Crystal, Space group, Functional, Remark, Result
Cl6KLiPa, #163, r2SCAN+rVV10, -, net moment per formula unit 1.00 μB
Cs2TlBiH2, Imm2, r2SCAN, -, total magnetic moment 0.00 μB per formula unit
AlCoSb2Se6, #31, r2SCAN+rVV10, -, net moment 0.00 μB/formula unit
CsInPo2, I4/mcm, r2SCAN+rVV10, -, magnetic moment 0.00 μB/formula unit
C2Cs2Pt, #164, r2SCAN, -, net magnetic moment 0.00 μB/formula unit
ErPdSn, #189, PBE, 4f moments left out, magnetic moment 0.00 μB/formula unit
RaBaPt, P3m1, r2SCAN+rVV10, -, total spin moment 0.00 μB per formula unit
NaO4V2, #62, r2SCANh, -, net magnetic moment 0.00 μB/formula unit
Bi3Mg2Na6Sb4, #129, r2SCAN, -, total magnetic moment 0.00 μB per formula unit
PrRhS3, #63, r2SCAN, 4f moments left out, magnetic moment 0.00 μB per formula unit
BeF4Mg, #88, r2SCAN, -, total spin moment 0.00 μB per formula unit
Mo2MnB3, Cmcm, r2SCAN, -, magnetic moment per formula unit 2.50 μB